Simulation summary

layered perovskite Sr2Nb2O7 in Cmc21; SevenNet-l3i5 (machine-learned potential); unit-cell volume: 636.7 Å³; number of atoms in the cell: 44; volume per atom: 14.47 Å³
PbMoO4 in P21/c; r²SCAN; unit-cell volume (Z = 8): 669.1 Å³
MnRuRhAs in P4/nmm; r²SCAN; unit-cell volume (8 atoms): 110.7 Å³
Sb2AsTeSe in C2/m; r²SCAN+D3(BJ); unit-cell volume (Z = 4): 569.1 Å³
Hf4VS8Te2 in P3m1; r²SCAN+rVV10; unit-cell volume (Z = 1): 348.2 Å³
cubic BaSnO3 in Pm-3m; rSCAN; unit-cell volume: 70.92 Å³; number of atoms in the cell: 5
Cs2K2ZnSb2 in R-3m; LDA; unit-cell volume (hexagonal axes): 892.1 Å³; number of atoms in the cell: 21
K2ZrF6 in P-62m; r²SCAN+rVV10; unit-cell volume: 121.7 Å³; number of formula units Z: 1; volume per atom: 13.52 Å³
LiReO4 in I41cd; MACE-MPA-0+D3(BJ) (machine-learned potential); unit-cell volume: 1436 Å³; number of atoms in the cell: 96
NaNi3GaO5 in P2/m; r²SCAN; unit-cell volume (Z = 2): 191.0 Å³
Al4BP5 in R3m; GFN1-xTB (tight binding); unit-cell volume (hexagonal axes): 588.8 Å³; number of formula units Z: 3
In3Ga2AlP6 in P3m1; PET-OMat-S+D3(BJ) (machine-learned potential); unit-cell volume: 273.9 Å³; number of atoms in the cell: 12; volume per atom: 22.83 Å³
Hf2Cu2SnSiP2 in P-4m2; HSE06; unit-cell volume (8 atoms): 128.7 Å³; volume per atom: 16.08 Å³
Cr2Ga2Se5S in Cm; rev-vdW-DF2; unit-cell volume: 435.3 Å³; number of atoms in the cell: 20
Ge3Si2C3 in Fmm2; r²SCAN; unit-cell volume (Z = 4): 428.0 Å³
BaPtGe2 in R-3m; PBEsol; unit-cell volume (hexagonal axes, 12 atoms): 275.7 Å³